Computed values

Within PBEsol, Ga5 Mo1 Sc2 (space group I4mm) is found to have a unit cell volume (16 atoms) of 260.2 Å³. Within PET-MAD-S 1.6 (machine-learned potential), Cd3 Te4 Zn1 (space group Pm) is found to have a unit cell volume of 267.4 Å³ and a number of formula units Z of 1. Within PBEsol, wurtzite magnesium sulphide (space group P6_3mc) is found to have a unit cell volume of 90.04 Å³, a number of formula units Z of 2 and a volume per atom of 22.51 Å³. Al1 Se1 Si1 (space group C2/m) was studied in r2SCAN+rVV10, where its unit cell volume equals 280.7 Å³ and its number of atoms in the cell equals 12. Within r²SCAN, Tl4Cr2F2I5Cl (space group C2/m) is found to have a unit cell volume (Z = 2) of 852.2 Å³. Within PBEsol, Cu2TlAlSe4 (space group Aem2) is found to have a unit cell volume (32 atoms) of 746.1 Å³. Ti1 W1 (space group Pmm2) was studied in PBEsol, where its unit cell volume (8 atoms) equals 127.7 Å³ and its volume per atom equals 15.97 Å³. Within r²SCAN, TiTa6Mo5 (space group Cmmm) is found to have a unit cell volume (Z = 2) of 402.2 Å³. Mo1 S5 Se1 Ti2 (space group P3m1) was studied in rVV10, where its unit cell volume (9 atoms) equals 175.9 Å³. Within r²SCAN, La1 O6 Rb1 Tc2 (space group P4/mmm) is found to have a unit cell volume of 126.2 Å³ and a number of atoms in the cell of 10. Within vdW-DF-cx, H5 In1 K2 (space group P4/mmm) is found to have a unit cell volume of 141.2 Å³, a number of formula units Z of 1 and a volume per atom of 17.65 Å³. Tl2Ba2CaCu2O8 (space group I4/mmm) was studied in rev-vdW-DF2, where its unit cell volume (30 atoms) equals 444.3 Å³.